Simulation summary

- Al2Si2O7 [C2/c]: r2SCAN net magnetic moment 0.00 μB per formula unit
- CsMnCrI6 [C2]: r²SCAN+U magnetic moment per formula unit 8.00 μB
- TbAu2Al2 [P4/nmm]: r2SCAN (remark: 4f moments left out) total magnetic moment 0.00 μB per formula unit
- Pd16B3 [C2/c]: r2SCAN magnetic moment 0.00 μB per formula unit
- Cs2NaBi [P63/mmc]: r²SCAN+rVV10 total magnetic moment per formula unit 0.00 μB
- BaLa2BeO5 [P21/c]: r2SCAN net magnetic moment 0.00 μB/formula unit
- Na7ScSe2 [R-3m]: r2SCAN total magnetic moment 0.00 μB/formula unit
- CaTi3O6 [P4/mmm]: PBEsol (remark: another spin order may be lower) magnetic moment per formula unit 1.86 μB
- YCo4Ga [F-43m]: r2SCAN magnetic moment per formula unit 6.51 μB
- Ti4MnBi2 [I4/mcm]: PBEsol magnetic moment 0.52 μB per formula unit
- NaPdAlF6 [P-31c]: r2SCAN magnetic moment 2.00 μB per formula unit
- Ba2La3NdCu2O10 [Amm2]: r²SCAN+rVV10 (remark: 4f moments left out; the magnetic order is undecided) total spin moment 2.00 μB/formula unit
- TiV2SSe5 [P3m1]: r²SCAN+SOC (remark: another spin order may be lower) net moment 2.11 μB/formula unit
- CoPdNi2 [I-4m2]: PBEsol (remark: another spin order may be lower) net magnetic moment 3.40 μB per formula unit
- MnAlZrO5 [Cc]: r²SCAN+U (remark: the magnetic order is undecided) magnetic moment 4.0 μB/formula unit
- Tc3C [P-6m2]: PBEsol total magnetic moment per formula unit 0.00 μB
- Co3MoN4 [P-43m]: r2SCAN total magnetic moment per formula unit 0.00 μB
- HgF2 [P63/mmc]: r2SCAN magnetic moment 0.00 μB/formula unit
- YSeS [P4/nmm]: r²SCAN+rVV10 magnetic moment 0.00 μB/formula unit
- VO2F [P21]: r2SCAN magnetic moment 0.00 μB per formula unit
- Heusler Co2FeSi: r2SCAN total magnetic moment 6.00 μB per formula unit
- InCr(BO3)2 [R-3]: r²SCAN+U magnetic moment 3.0 μB per formula unit
- SnTe [Pnma]: rev-vdW-DF2 total magnetic moment per formula unit 0.00 μB
- EuCu2Al [C2/m]: HISS (remark: another spin order may be lower) net magnetic moment 7.44 μB/formula unit
- Mn3PdPt2Ni6 [C2/m]: WC (remark: another spin order may be lower) total magnetic moment 14.35 μB per formula unit
- Sr2N2I [C2/c]: r2SCAN net magnetic moment per f.u. 0.00 μB
- CrB-type NbB: r2SCAN magnetic moment per formula unit 0.00 μB
- MoTaO4 [P2/m]: HSE06+D3(BJ) (remark: another spin order may be lower) net moment per formula unit 3.0 μB
- Rb2CdSiTe4 [I-42m]: r²SCAN+rVV10 net magnetic moment 0.00 μB per formula unit
- HfMo2B3 [Cmcm]: r2SCAN total spin moment per formula unit 0.00 μB
- Ba2CuBS4 [Fddd]: PBE magnetic moment 0.00 μB/formula unit
- Cr3Al2C [P4132]: r2SCAN total magnetic moment 2.12 μB/formula unit